Calculated properties

| Formula | Symmetry | System | Method | Result |
|---|---|---|---|---|
| Al₃Co₄Ge | Pmmm, No. 47 | -3% uniaxial strain along [001], other dimensions held | GGA-PBEsol | mean distance to the nearest neighbour 2.389 Å; shortest distance from Al to its first shell of neighbours 2.379 Å; longest distance from Al to its first shell of neighbours 2.849 Å |
| HfS₂Br₂ | C2/m, No. 12 | +4.5% biaxial strain in the (001) plane, other dimensions held | HSE06+D3 | mean distance to the nearest neighbour 2.432 Å; shortest distance from S to its first shell of neighbours 2.049 Å; longest distance from S to its first shell of neighbours 2.049 Å |
| ZnZr₅ | P6̄2m, No. 189 | +2.25% shear strain between [1-100] and [11-20] | r²SCAN | mean distance to the nearest neighbour 3.031 Å; shortest distance from Zr to its first shell of neighbours 2.954 Å; longest distance from Zr to its first shell of neighbours 3.260 Å |
| Sn₂Au₃Ge₂ (001) surface | C2/m, No. 12 | 12.5 Å film | GGA-PBEsol | mean distance to the nearest neighbour 2.635 Å; distance between the film's outermost nuclei 10.54 Å; shortest distance between two atoms 2.510 Å |
| Re₂Mo₂SSe₇ | Cm, No. 8 | +1.6% uniaxial strain along [001], other dimensions held | r2SCAN+D3(BJ) | mean distance to the nearest neighbour 2.481 Å; shortest distance from S to its first shell of neighbours 2.350 Å; longest distance from S to its first shell of neighbours 2.389 Å |
| Zr3Pt2NiGe3 | P3m1 | +1% biaxial strain in the (11-20) plane, other dimensions held | HSE | mean distance to the nearest neighbour 2.600 Å; shortest distance from Pt to its first shell of neighbours 2.642 Å; longest distance from Pt to its first shell of neighbours 2.710 Å |
| AlIn₂N₃ | P3̄m1, No. 164 | -2.4% biaxial strain in the (0001) plane, other dimensions held | r²SCAN | mean distance to the nearest neighbour 2.167 Å; shortest distance from In to its first shell of neighbours 2.250 Å; longest distance from In to its first shell of neighbours 2.279 Å |
| Sr₂As (100) surface | I4/mmm, No. 139 | 9.5 Å film | r²SCAN | mean distance to the nearest neighbour 3.162 Å; distance between the film's outermost nuclei 9.427 Å; shortest distance between two atoms 2.981 Å |
| V₄WC₅ | P6̄m2, No. 187 | on the lattice of WMo4C5 | GGA-PBEsol | mean distance to the nearest neighbour 2.175 Å; mean distance from the V site to its 6 nearest neighbours 2.176 Å |
| Mo₆Ta₅Zr (001) surface | Immm, No. 71 | 13.6 Å film | r²SCAN | mean distance to the nearest neighbour 2.751 Å; distance between the film's outermost nuclei 11.43 Å; shortest distance between two atoms 2.701 Å |
| InPt₅ (010) surface | Cmmm, No. 65 | 11.9 Å film | r²SCAN | mean distance to the nearest neighbour 2.768 Å; distance between the film's outermost nuclei 9.876 Å; shortest distance between two atoms 2.759 Å |
| Ag₂RbCsTe₂ | P3̄m1, No. 164 | on the lattice of CsKAg2Te2 | HSE | mean distance to the nearest neighbour 3.133 Å; mean distance from the Rb site to its 12 nearest neighbours 3.752 Å |
| Cu₅Ag₆Co | Immm, No. 71 | on the lattice of CoPt6Cu5 | r²SCAN | mean distance to the nearest neighbour 2.633 Å; mean distance from the Ag site to its 12 nearest neighbours 2.676 Å |
| Al5As3Sb2 | Cm | (010) surface, 6.2 Å film | HSE | mean distance to the nearest neighbour 2.485 Å; distance between the film's outermost nuclei 4.870 Å; shortest distance between two atoms 2.421 Å |
| NaCoO2 | R-3m | on the lattice of NaInO2 | GGA-PBEsol | mean distance to the nearest neighbour 2.212 Å; mean distance from the Co site to its 6 nearest neighbours 2.073 Å |
| Al₂EuGe₂ (112̄0) surface | P3̄m1, No. 164 | 8.4 Å film | GGA-PBEsol | mean distance to the nearest neighbour 2.609 Å; distance between the film's outermost nuclei 6.667 Å; shortest distance between two atoms 2.487 Å |
| Al₃AsSb₂ | I4̄m2, No. 119 | +3% uniaxial strain along [001], other dimensions held | r²SCAN | mean distance to the nearest neighbour 2.610 Å; shortest distance from Sb to its first shell of neighbours 2.676 Å; longest distance from Sb to its first shell of neighbours 2.676 Å |
| Co₂RuGeSi₂ | Amm2, No. 38 | +2% uniaxial strain along [001], other dimensions held | GGA-PBEsol | mean distance to the nearest neighbour 2.462 Å; shortest distance from Si to its first shell of neighbours 2.435 Å; longest distance from Si to its first shell of neighbours 2.906 Å |
| NbCoTe2 | Cmce | sheet, 1 layer | r2SCAN+D3(BJ) | mean distance to the nearest neighbour 2.535 Å; height between the outermost atoms 4.689 Å; lattice constant a 6.313 Å; lattice constant b 7.644 Å |
| Mo₂Ge | P4/nmm, No. 129 | on the lattice of Ti2Ge | r²SCAN | mean distance to the nearest neighbour 2.624 Å; mean distance from the Mo site to its first shell of neighbours 2.677 Å |
| GdKS₂ (112̄0) surface | R3̄m, No. 166 | 8.1 Å film | GGA-PBEsol | mean distance to the nearest neighbour 2.752 Å; distance between the film's outermost nuclei 6.288 Å; shortest distance between two atoms 2.590 Å |
| BiGaO3 | Pcca | (001) surface, 9.9 Å film | HSE | mean distance to the nearest neighbour 1.886 Å; distance between the film's outermost nuclei 7.672 Å; shortest distance between two atoms 1.735 Å |
| Rh₂FeGe | I4/mmm, No. 139 | spins up-up-down | GGA-PBEsol | mean distance to the nearest neighbour 2.598 Å |
| In₄Ga₃As₄Sb₃ | R3m, No. 160 | +2% biaxial strain in the (0001) plane, other dimensions held | r²SCAN | mean distance to the nearest neighbour 2.595 Å; shortest distance from In to its first shell of neighbours 2.665 Å; longest distance from In to its first shell of neighbours 2.861 Å |
| NbMgI₄ | R3̄m, No. 166 | on the lattice of MgVI4 | r2SCAN+D3(BJ) | mean distance to the nearest neighbour 2.907 Å; mean distance from the Nb site to its 6 nearest neighbours 2.905 Å |
| C49 titanium disilicide | - | +2% biaxial strain in the (100) plane, other dimensions held | r²SCAN | mean distance to the nearest neighbour 2.516 Å; shortest distance from Ti to its first shell of neighbours 2.616 Å; longest distance from Ti to its first shell of neighbours 2.834 Å |
| AuGaSTe | P3m1 | on the lattice of InGaSTe | r2SCAN+D3(BJ) | mean distance to the nearest neighbour 2.470 Å; mean distance from the Au site to its 4 nearest neighbours 2.486 Å |
| La4In2O | I4/mmm | (100) surface, 4.9 Å film | r²SCAN | mean distance to the nearest neighbour 2.825 Å; distance between the film's outermost nuclei 2.991 Å; shortest distance between two atoms 2.329 Å |
| RuMnNbTi | - | (110) thin film, about 9 Å thick, with Re for the outermost Mn | GGA-PBEsol | mean distance to the nearest neighbour 2.589 Å; height between the outermost atoms 6.564 Å; distance from a replaced site to the nearest atom of the rest of the film 2.571 Å |
| WIn₆O₁₂ | R3̄, No. 148 | +3.6% uniaxial strain along [0001], other dimensions held | r²SCAN | mean distance to the nearest neighbour 2.033 Å; shortest distance from In to its first shell of neighbours 2.084 Å; longest distance from In to its first shell of neighbours 2.336 Å |
| Cd₄RbP₂Sb | R3̄m, No. 166 | on the lattice of RbCd4P2As | r²SCAN | mean distance to the nearest neighbour 2.713 Å; mean distance from the Sb site to its 6 nearest neighbours 2.880 Å |
| CaGeS₂ | Pm, No. 6 | on the lattice of CaGeSe2 | GGA-PBEsol | mean distance to the nearest neighbour 2.580 Å; mean distance from the S site to its 6 nearest neighbours 2.904 Å |